Calculated properties

| Compound | Symmetry | Theory | Result |
|---|---|---|---|
| KGdCuO3 | C2/m, No. 12 | r2SCAN shifted to the HSE06 gap | calculated onset energy in excess of the band gap Eg 0.04 eV; direct absorption onset at α = 10 μm⁻¹ 3.57 eV; coefficient of direct absorption for 589 nm light 0.00 per μm; theoretical maximum power conversion efficiency of a 0.5 μm thick solar cell from direct absorption 1.0 % |
| La2AuCu | Pmn21 | HSE12 | N(E) within ~0.2 eV of EF 0.430 states/eV per atom |